Crystal, Space group, Theory, Energy above the hull (EAH) [meV/atom], Total density of states (TDOS) at EF [per eV per atom], Band value of the electronic specific heat coefficient [mJ/(mol K²)], Crystal density [g/cm³], Heat of formation with spin-orbit effects included [eV/atom]
CaBi4Cu3O12, "Im-3, cubic", r2SCAN+U, 100, 0.13, 6.2, 7.91, -1.119